DFT results

Formula & Space group & System & Method & Result \\
\hline
Cs3B12H12I & R-3m & for T = 300 K & r2SCAN & C_V per unit volume 1.25 MJ/(m³ K); anharmonic phonon linewidth as a percentage of phonon frequency (weighted by heat capacity) 7.4 \\
Na2SO3 & P-3 & for T = 300 K & r2SCAN & C_V per unit volume 2.44 MJ/(m³ K) \\